Computed values

According to r2SCAN meta-GGA, Hf2PdP2 (P63/mmc) has a bulk modulus of 168 GPa.
At the r2SCAN+rVV10 level, K2ZnBr4 (P21/m) shows a bulk modulus of 14 GPa.
At the r2SCAN meta-GGA level, MgGa2TeS6 (C2/c) shows a bulk modulus of 51 GPa.
According to r2SCAN+rVV10, Bi3AsTe6 (R3m) has a bulk modulus of 30 GPa.
At the r2SCAN meta-GGA level, ScTi2N3 (Immm) shows a bulk modulus of 266 GPa.
At the MACE-MPA-0 (machine-learned potential) level, RbMgBiCl6 (P312) shows a bulk modulus of 13 GPa.
At the r2SCAN+U level, Li2MnNb2O5 (R3m) shows a bulk modulus of 153 GPa.
According to r2SCAN meta-GGA, CaSeO4 (I41/a) has a bulk modulus of 88 GPa.